{"compound": "TaAs (tantalum arsenide)", "space_group": "#71", "method": "DFT (PBEsol)", "unit cell volume (8 atoms) [Å³]": 137.2}
{"compound": "Sc4CSeS", "space_group": "#74", "method": "PET-MAD-S 1.6 (machine-learned potential)", "volume of the unit cell (Z = 4) [Å³]": 552.2, "volume per atom [Å³]": 19.72}